Calculated properties

tetragonal CuInMg2Se4 (space group I-42m), temperature: 300 by derived from AMSET without the carriers' screening of phonons (r2SCAN's bands fitted to HSE06's, with spin-orbit coupling), and from the phonons' Boltzmann equation (r2SCAN+rVV10) => p-type zT_max at 600 K with κ_lat extrapolated from 300 K 0.211